| Compound | Symmetry | System | Theory | Remark | Result | measured |
|---|---|---|---|---|---|---|
| RbPm₂F₇ | Cmmm, #65 | - | HSE06 | 4f levels left out | calculated band-gap energy 8.4 eV | - |
| RbAg₂TiF₈ | P1̄, #2 | - | r2SCAN | - | spin splitting between the valence band edges 0.24 eV; energy separation between the spin-up and spin-down conduction band minima 2.27 eV | - |
| hafnium diarsenide | Pnma, #62 | hole transport | r²SCAN + spin-orbit coupling | The undoped crystal's own electrons and holes change the coefficient by 10 μV/K or more up to 10²⁰ per cm³ at 300 K, up to 10²⁰ at 600 K and up to 10²¹ at 900 K, and the second set's often at heavier doping and lower temperature too. Those values, of which some even have their sign reversed, hang on the overlap, and on giving electrons and holes the same relaxation time. r2SCAN can close a real gap | thermoelectric power at 600 K and a carrier density of 1e+18 cm⁻³ -12 uV/K; thermoelectric power at 600 K and a carrier density of 1e+19 cm⁻³ -11 uV/K; thermoelectric power at 600 K and a carrier density of 1e+20 cm⁻³ -4 uV/K; thermoelectric power at 600 K and a carrier density of 1e+21 cm⁻³ 33 uV/K | - |
| Sr₂InSn₂ | P4/mnc, #128 | - | r2SCAN | - | imaginary part of the interband dielectric function at 0.5 eV 39; imaginary part of the interband dielectric function at 0.75 eV 43; imaginary part of the interband dielectric function at 1 eV 31; imaginary part of the interband dielectric function at 1.25 eV 28; imaginary part of the interband dielectric function at 1.5 eV 23; imaginary part of the interband dielectric function at 2 eV 17 | - |
| Rh2Sb on 3C-SiC(110) | - | - | r2SCAN | - | interfacial energy γ 1.12 J m-2 | - |
| chromium vanadate | Pmn2₁, #31 | - | r²SCAN+U | - | Js 0.59 T | - |
| ZnScInS₃ | Cmcm, #63 | - | r2SCAN | - | electron effective mass 1.10 mₑ | - |
| NiCuAl₄ | P3m1, #156 | - | SCAN | - | near-Fermi-level density of states (DOS, window half-width ≈ 0.2 eV) 0.317 states/eV per atom | - |
| Y2ZnTiO6 | R-3 | - | PBEsol | - | hole effective mass (harmonic mean over directions) 1.012 mₑ; polycrystalline shear modulus in the Voigt-Reuss-Hill approximation 51.25 GPa; Young's modulus (Voigt–Reuss–Hill average) 135.6 GPa; C11 270.6 GPa; C12 155.6 GPa | - |
| Ga₂PAs | R3̄m, #166 | - | r2SCAN | - | C33 179.7 GPa; C44 44.81 GPa; Voigt-Reuss-Hill Poisson ratio ν_VRH 0.221; empirical-model Hv 7.635 GPa; longitudinal sound speed in the polycrystalline material 5.482 km/s; transverse acoustic velocity vT in polycrystalline form 3.282 km/s | - |
| Na₂MgSnSe₄(100) surface | I4̄, #82 | thickness t = 10.3 Å | LDA | - | surface electron affinity 4.2 eV | - |
| Sr₄CaAu₂O₈ | I4/mmm, #139 | - | r2SCAN | - | electron effective mass 0.62 mₑ | - |
| V₆MoAl | Pm3̄, #200 | neutral molybdenum vacancy (Vac_Mo), 32-atom host supercell | optB86b-vdW | - | near-Fermi-level density of states (DOS, window half-width ≈ 0.4 eV) 1.223 states/eV per atom | - |
| calcium borohydride diammoniate(100) surface | Pbcn, #60 | terminated by 2 H (out of 3 H) over H, HB (out of NH₂B), NH (out of NH₂B), H, H (out of 3 H) and Ca, from the bulk band edges | r²SCAN+rVV10 | - | surface ionization potential 7.3 eV | - |
| fcc scandium dihydride | - | - | r2SCAN | - | incompressibility 101 GPa | bulk modulus 114 GPa |
| Sr2IrZn3Ga4 | P-4m2 | - | r2SCAN | - | shear modulus μ 33.8 GPa; Young's modulus (Y) 87.2 GPa; Poisson's ratio σ 0.29; mass density 7.07 g/cm³; B 68.7 GPa; universal anisotropy index A^U 0.36 | - |